{"compound": "TlMgVBr₆", "space_group": "C2", "method": "r²SCAN+U+rVV10", "mean Bader charge on thallium atoms [e]": 0.73, "mean Bader charge on magnesium atoms [e]": 1.71, "mean Bader charge on vanadium atoms [e]": 1.64, "mean Bader charge on bromine atoms [e]": -0.68}
{"compound": "Sr₂NiRh₃Sb₄", "space_group": "P4̄m2", "method": "r2SCAN", "mean Bader charge on strontium atoms [e]": 1.41, "mean Bader charge on nickel atoms [e]": -0.21, "mean Bader charge on rhodium atoms [e]": -0.83, "mean Bader charge on antimony atoms [e]": -0.03}
{"compound": "Zr₃PdIn₄", "space_group": "P4/mmm", "method": "r2SCAN", "mean Bader charge on zirconium atoms [e]": 0.88, "mean Bader charge on palladium atoms [e]": -0.66, "mean Bader charge on indium atoms [e]": -0.49}
{"compound": "Sr₂Ni₃Al₉", "space_group": "C2/c", "method": "r2SCAN", "mean Bader charge on strontium atoms [e]": 1.14, "mean Bader charge on aluminum atoms [e]": 0.58}
{"compound": "Rh₂NbIn", "space_group": "P4/mmm", "method": "r2SCAN", "mean Bader charge on rhodium atoms [e]": -0.88, "mean Bader charge on niobium atoms [e]": 1.19, "mean Bader charge on indium atoms [e]": 0.56}
{"compound": "MoPt", "space_group": "Pmma", "method": "r2SCAN", "mean Bader charge on molybdenum atoms [e]": 0.84, "mean Bader charge on platinum atoms [e]": -0.84}
{"compound": "CsAgHfBr₆", "space_group": "P3̄1c", "method": "r²SCAN+rVV10", "mean Bader charge on cesium atoms [e]": 0.88, "mean Bader charge on silver atoms [e]": 0.55, "mean Bader charge on hafnium atoms [e]": 2.34, "mean Bader charge on bromine atoms [e]": -0.63}
{"compound": "Lu2Ru3Si5", "space_group": "P4/mnc", "method": "r2SCAN", "mean Bader charge on lutetium atoms [e]": 1.65, "mean Bader charge on ruthenium atoms [e]": -1.07, "mean Bader charge on silicon atoms [e]": -0.02}
{"compound": "Ti₂NbPt", "space_group": "P4₂/mmc", "method": "r2SCAN", "mean Bader charge on titanium atoms [e]": 1.01, "mean Bader charge on niobium atoms [e]": 0.54, "mean Bader charge on platinum atoms [e]": -2.56}
{"compound": "MnIn₄SnS₈", "space_group": "R3m", "method": "r2SCAN", "mean Bader charge on manganese atoms [e]": 1.29, "mean Bader charge on indium atoms [e]": 1.41, "mean Bader charge on tin atoms [e]": 1.05, "mean Bader charge on sulfur atoms [e]": -1.00}
{"compound": "Ti₂MoPd", "space_group": "Fm3̄m", "method": "r2SCAN", "mean Bader charge on titanium atoms [e]": 1.29, "mean Bader charge on molybdenum atoms [e]": -0.96, "mean Bader charge on palladium atoms [e]": -1.62}
{"compound": "Y₅Sc₄Mg", "space_group": "P2/m", "method": "r2SCAN", "mean Bader charge on yttrium atoms [e]": 0.62, "mean Bader charge on scandium atoms [e]": -0.51, "mean Bader charge on magnesium atoms [e]": -0.85}
{"compound": "Pr₂Zn₁₇", "space_group": "R3̄m", "method": "r2SCAN", "mean Bader charge on praseodymium atoms [e]": 1.41, "mean Bader charge on zinc atoms [e]": -0.17}
{"compound": "Sc₂Co₅SnSi₂", "space_group": "P4/mbm", "method": "r2SCAN", "mean Bader charge on scandium atoms [e]": 1.60, "mean Bader charge on cobalt atoms [e]": -0.69, "mean Bader charge on tin atoms [e]": 0.12, "mean Bader charge on silicon atoms [e]": 0.06}
{"compound": "Mg₃PdGa₁₂", "space_group": "P4/mmm", "method": "r2SCAN", "mean Bader charge on magnesium atoms [e]": 1.58, "mean Bader charge on palladium atoms [e]": -0.55, "mean Bader charge on gallium atoms [e]": -0.35}
{"compound": "Fr2RbF3", "space_group": "Immm", "method": "r2SCAN", "mean Bader charge on francium atoms [e]": 0.90, "mean Bader charge on rubidium atoms [e]": 0.89, "mean Bader charge on fluorine atoms [e]": -0.90}
{"compound": "Rb2TlAg2Br7", "space_group": "I4/mmm", "method": "r²SCAN+rVV10", "mean Bader charge on rubidium atoms [e]": 0.86, "mean Bader charge on thallium atoms [e]": 0.76, "mean Bader charge on silver atoms [e]": 0.64, "mean Bader charge on bromine atoms [e]": -0.54}
{"compound": "Ni₂RhSb", "space_group": "P4/mmm", "method": "r2SCAN", "mean Bader charge on nickel atoms [e]": -0.01, "mean Bader charge on rhodium atoms [e]": -0.48, "mean Bader charge on antimony atoms [e]": 0.49}
{"compound": "K2PtCl6-type potassium hexahydridosilicate", "method": "r2SCAN", "mean Bader charge on potassium atoms [e]": 0.83, "mean Bader charge on silicon atoms [e]": 2.81, "mean Bader charge on hydrogen atoms [e]": -0.74}
{"compound": "Hf₃NiSb₇", "space_group": "Pnma", "method": "r2SCAN", "mean Bader charge on hafnium atoms [e]": 1.49, "mean Bader charge on nickel atoms [e]": -0.28, "mean Bader charge on antimony atoms [e]": -0.60}
{"compound": "FeAl₆", "space_group": "Cmcm", "method": "r2SCAN", "mean Bader charge on iron atoms [e]": -4.81, "mean Bader charge on aluminum atoms [e]": 0.80}
{"compound": "LaPdSiN", "space_group": "P4/nmm", "method": "r2SCAN", "mean Bader charge on lanthanum atoms [e]": 1.74, "mean Bader charge on palladium atoms [e]": -0.79, "mean Bader charge on silicon atoms [e]": 1.13, "mean Bader charge on nitrogen atoms [e]": -2.08}
{"compound": "TbCo₂Si₂", "space_group": "I4/mmm", "method": "r2SCAN", "mean Bader charge on terbium atoms [e]": 1.60, "mean Bader charge on cobalt atoms [e]": -0.63, "mean Bader charge on silicon atoms [e]": -0.17}
{"compound": "CrPaS₄", "space_group": "C2/c", "method": "r2SCAN", "mean Bader charge on chromium atoms [e]": 1.41, "mean Bader charge on protactinium atoms [e]": 2.34, "mean Bader charge on sulfur atoms [e]": -0.94}
{"compound": "Ca2GaSi3", "space_group": "Imm2", "method": "r2SCAN", "mean Bader charge on calcium atoms [e]": 1.36, "mean Bader charge on gallium atoms [e]": -0.50, "mean Bader charge on silicon atoms [e]": -0.74}
{"compound": "Ir₂O₅", "space_group": "C2/c", "method": "r2SCAN", "mean Bader charge on iridium atoms [e]": 2.05, "mean Bader charge on oxygen atoms [e]": -0.82}
{"compound": "CuMn₁₀N₈", "space_group": "C2/m", "method": "r2SCAN", "mean Bader charge on copper atoms [e]": 0.46, "mean Bader charge on manganese atoms [e]": 1.21, "mean Bader charge on nitrogen atoms [e]": -1.57}
{"compound": "La₄IrSi₃", "space_group": "Pmm2", "method": "r2SCAN", "mean Bader charge on lanthanum atoms [e]": 1.26, "mean Bader charge on iridium atoms [e]": -1.93, "mean Bader charge on silicon atoms [e]": -1.04}
{"compound": "Li₂MgSbS₄", "space_group": "Imma", "method": "r2SCAN", "mean Bader charge on lithium atoms [e]": 0.90, "mean Bader charge on magnesium atoms [e]": 1.70, "mean Bader charge on antimony atoms [e]": 1.50, "mean Bader charge on sulfur atoms [e]": -1.25}
{"compound": "barium erbium niobate", "space_group": "Fm3̄m", "method": "r2SCAN", "mean Bader charge on barium atoms [e]": 1.59, "mean Bader charge on erbium atoms [e]": 2.17, "mean Bader charge on niobium atoms [e]": 2.87, "mean Bader charge on oxygen atoms [e]": -1.37}
{"compound": "C6H16N4O6", "space_group": "P21/c", "method": "r²SCAN+rVV10", "mean Bader charge on carbon atoms [e]": 0.18, "mean Bader charge on hydrogen atoms [e]": 0.18, "mean Bader charge on oxygen atoms [e]": -0.58, "mean Bader charge on nitrogen atoms [e]": -0.12}
{"compound": "Lu6Ni2Sn", "space_group": "Immm", "method": "r2SCAN", "mean Bader charge on lutetium atoms [e]": 1.04, "mean Bader charge on nickel atoms [e]": -2.04, "mean Bader charge on tin atoms [e]": -2.16}